DFT results

- Y₆ZrO₁₂(101̄1) surface in R3̄, #148, O-terminated, with O and Y beneath, from the bulk band edges: hybrid DFT (HSE06) surface EA 5.04 eV
- YSc₄AlN₆(100) surface in C2/m, #12, thickness t = 14.2 Å: hybrid DFT (HSE06) surface EA 2.54 eV